DFT results

LaGe2 [P6/mmm, #191] by DFT (PBE) => magnetic moment 0.00 μB per formula unit
InGd5 [P4/mmm, #123] by r2SCAN meta-GGA (remark: doubtful: it relaxed to a cell whose proportions differ from the given one's by over 8%; another spin order may be lower) => total spin moment 40.66 μB/formula unit
Ga2MgGeO6 [R3, #146] by r2SCAN+rVV10 => magnetic moment 0.00 μB/formula unit
Ag6TcF12 [R-3] by r2SCAN meta-GGA => total magnetic moment 1.00 μB/formula unit
Pt2CoCr [P4/mmm, #123] by MGGAC => net magnetic moment 5.20 μB per formula unit
Al2Zn [Immm, #71] by r2SCAN meta-GGA => net magnetic moment per formula unit 0.00 μB
ScAl3O6 [Pna21] by PBE0 => magnetic moment 0.00 μB/formula unit
CoMnC [P21/c, #14] by r2SCAN meta-GGA => total magnetic moment 3.5 μB per formula unit
W2NiCsO8 [P-3m1, #164] by PBE+U (remark: another spin order may be lower) => total magnetic moment per formula unit 1.00 μB
Mn3ClF5 [Cmmm] by r2SCAN+U => net moment 0.00 μB/formula unit
PuCl3 [P63/m, #176] by HSE06 hybrid DFT => magnetic moment 5.0 μB/formula unit
Mn3Ni [I4/mmm] by DFT (PBEsol) => magnetic moment per formula unit 1.23 μB